DFT results

Crystal	Symmetry	System	Functional	Magnetic-ion share of the DMFT DOS at the gap edge where that share is smaller (0 if gapless or if a wide band sets the gap) [%]
MoCrSi	Pnma, No. 62	double counting: fixed, bands: r2scan, kelvin: 600	r2SCAN+DMFT at 600 K with a fixed double counting	0.00